## PtSbAs [P2<sub>1</sub>3]
PET-MAD-S 1.6 (machine-learned potential) results
unit-cell volume: 247.4 Å³
number of formula units Z: 4
volume per atom: 20.62 Å³

## CsGaS<sub>2</sub>-mC16
PBE results
volume of the unit cell: 530.2 Å³
number of formula units Z: 4
volume per atom: 33.14 Å³

## yttrium monoselenide (YSe) [F-43m]
PBEsol results
cell volume (Z = 4): 250.7 Å³
volume per atom: 31.33 Å³

## Bi<sub>6</sub>SeTe<sub>8</sub> [P3m1]
r²SCAN+rVV10 results
conventional cell volume: 515.3 Å³
number of formula units Z: 1

## Ba2Ag2Cu2SeS3 [Cm]
HSE06 results
cell volume (20 atoms): 456.4 Å³

## TaW<sub>5</sub> [Cmmm]
vdW-DF3-opt2 results
unit-cell volume: 193.5 Å³
number of atoms in the cell: 12
volume per atom: 16.12 Å³

## CaInAs [P3m1]
PBE results
cell volume: 85.27 Å³
number of atoms in the cell: 3

## silver(III) oxide (Ag<sub>2</sub>O<sub>3</sub>) [Fdd2]
PBE results
volume of the unit cell (Z = 8): 527.9 Å³
volume per atom: 13.20 Å³

## Fe<sub>6</sub>PdPt [P4/mmm]
PBEsol results
volume of the unit cell: 98.99 Å³
number of atoms in the cell: 8

## La<sub>2</sub>Fe<sub>3</sub>AuSi<sub>4</sub> [P-4m2]
r2SCAN results
remark: not the ground state; doubtful
unit-cell volume: 178.2 Å³
number of formula units Z: 1

## ordered AlAs<sub>0.4</sub>P<sub>0.4</sub>Sb<sub>0.2</sub> [Imm2]
GFN1-xTB (tight binding) results
volume of the unit cell (20 atoms): 439.9 Å³

## Ge<sub>3</sub>Si<sub>3</sub>N<sub>8</sub> [Pm]
PBEsol results
unit-cell volume: 159.5 Å³
number of formula units Z: 1

## SrTaN<sub>2</sub> [R-3m]
HSE06 results
volume of the unit cell (hexagonal axes, Z = 3): 156.4 Å³

## Rb<sub>2</sub>NiH<sub>6</sub> [Fm-3m]
r²SCAN+rVV10 results
volume of the unit cell: 558.4 Å³
number of atoms in the cell: 36

## BaAg<sub>2</sub>Br<sub>8</sub> [I422]
PBEsol results
volume of the conventional unit cell: 685.8 Å³
number of atoms in the cell: 22

## CoV [Pm-3m]
r²SCAN-L results
unit cell volume (Z = 1): 24.21 Å³

## antifluorite Rb2S [Fm-3m]
PBE results
unit-cell volume (12 atoms): 481.0 Å³

## copper germanium sulfide (Cu<sub>2</sub>GeS<sub>3</sub>) [Imm2]
MS-PBEl results
cell volume (12 atoms): 223.0 Å³

## YInS3 [P21/m]
r²SCAN+rVV10 results
unit cell volume (10 atoms): 272.8 Å³

## Ti<sub>2</sub>P<sub>3</sub>NO<sub>13</sub> [Cc]
r²SCAN+U results
unit-cell volume: 945.4 Å³
number of formula units Z: 4

## Na2PtSe2 [Cmc21]
r2SCAN results
unit-cell volume (Z = 4): 450.7 Å³

## HfZr<sub>2</sub>S<sub>6</sub> [P-31m]
r²SCAN+D3(BJ) results
unit-cell volume (Z = 1): 202.7 Å³

## Ag<sub>2</sub>BeSiO<sub>4</sub> [Pc]
r2SCAN results
volume of the conventional unit cell: 179.2 Å³
number of atoms in the cell: 16

## Cu<sub>3</sub>Co<sub>4</sub>O<sub>7</sub> [R3m]
HSE06 results
conventional cell volume (hexagonal axes): 423.4 Å³
number of atoms in the cell: 42
volume per atom: 10.08 Å³